First-principles data

At the r²SCAN level, karelianite (vanadium trioxide) shows a unit cell volume (hexagonal axes, 30 atoms) of 297.3 Å³.

According to r2SCAN+rVV10, C5H7N3OS2 (P-1) has a volume of the unit cell of 367.2 Å³ and a number of formula units Z of 2.

According to r²SCAN, BaCaGe2Zn2 (No. 164) has a unit cell volume (6 atoms) of 146.2 Å³.

According to r2SCAN+rVV10, Ca3Cl8In2 (No. 12) has a volume of the unit cell (Z = 2) of 817.4 Å³ and a volume per atom of 31.44 Å³.

At the r2SCAN+rVV10 level, BSTa (No. 166) shows a cell volume V (hexagonal axes) of 251.8 Å³ and a number of atoms in the cell of 18.

According to r²SCAN, HfPV (No. 62) has a cell volume (12 atoms) of 178.2 Å³ and a volume per atom of 14.85 Å³.

According to GGA-PBE, KPd2Si2 (I4/mmm) has a cell volume V of 192.3 Å³, a number of formula units Z of 2 and a volume per atom of 19.23 Å³.

At the r2SCAN+D3 level, Au2Ho (No. 139) shows a unit cell volume (Z = 2) of 120.4 Å³.

At the r2SCANh level, AsGa3PSb (No. 8) shows a unit-cell volume of 568.7 Å³ and a number of formula units Z of 4.

At the r²SCAN level, Ga4GeSb2Te (No. 82) shows a conventional cell volume of 442.4 Å³ and a number of atoms in the cell of 16.

At the GGA-PBEsol level, AlGaS3 (No. 9) shows a cell volume V of 478.7 Å³ and a number of atoms in the cell of 20.

At the r2SCAN+rVV10 level, MoS2Te2Zr (No. 187) shows a unit cell volume of 144.0 Å³, a number of formula units Z of 1 and a volume per atom of 23.99 Å³.